scheelite-type PbWO4 (I41/a) by DFT-PBEsol => shear modulus (Hill average) 25.11 GPa, Young's modulus (Hill average) 67.74 GPa, elastic constant C11 114.8 GPa, elastic constant C12 72.45 GPa, elastic constant C13 52.75 GPa